Simulation summary

Sn3Au3AgIn2 (P3m1, No. 156) by OFR2 -> cell volume V 207.9 Å³, number of formula units Z 1
SnIn2Te (I-42d, No. 122) by PET-OMAD-S (machine-learned potential) -> unit cell volume 570.4 Å³, number of formula units Z 4